Computed values

crystal, space group, case, functional, remark, result
Nb2V3Mn, No. 166, -, r2SCAN meta-GGA, -, average partial charge on niobium by Bader partitioning 0.54 e; average partial charge on vanadium by Bader partitioning 0.07 e; average partial charge on manganese by Bader partitioning -1.29 e
Ti2AgC, No. 194, -, r2SCAN meta-GGA, -, calculated band gap 0.00 eV
ordered Hf0.5Zr0.5O2, No. 7, "nearest-neighbor Al_Zr–Al_Zr pair, modeled as an ordered alloy", r2SCAN meta-GGA, the host may rearrange around Al_Zr–Al_Zr(0), complex binding energy for (Al_Zr–Al_Zr)⁰ from Al_Zr⁰ + Al_Zr⁰ (isolated defects minus complex) 1.00 eV
ordered Mg0.5Zn0.5Al, No. 62, -, r2SCAN meta-GGA, -, zinc 3d density of states at the Fermi energy per eV per zinc atom 0.015; aluminum 3p density of states at the Fermi energy per eV per aluminum atom 0.31